Computed values

r2SCAN gives MgSn2Zn2O5 (R3m) a volume of the unit cell (hexagonal axes, Z = 3) of 428.4 Å³. r2SCAN+rVV10 gives ordered In0.125Ga0.875N (Cm) a unit-cell volume (32 atoms) of 377.0 Å³. PBE predicts that L12 NiPt3 (Pm-3m) has a unit cell volume of 58.25 Å³ and a number of atoms in the cell of 4. HSE06 predicts that Hf2AgIn (P4/mmm) has a cell volume (Z = 1) of 82.14 Å³ and a volume per atom of 20.54 Å³. PBEsol gives Ba2FeWO6 double perovskite (Fm-3m) a volume of the unit cell of 523.4 Å³ and a number of atoms in the cell of 40. MACE-MPA-0 (machine-learned potential) predicts that PbCdHg2Se4 (I-42m) has a conventional cell volume of 534.3 Å³, a number of atoms in the cell of 16 and a volume per atom of 33.39 Å³. r2SCAN predicts that NaLaGa4 (P-6m2) has a unit-cell volume (6 atoms) of 127.1 Å³. r2SCAN predicts that Ti3Ni4Zn (R-3m) has a unit cell volume (hexagonal axes, Z = 3) of 309.8 Å³.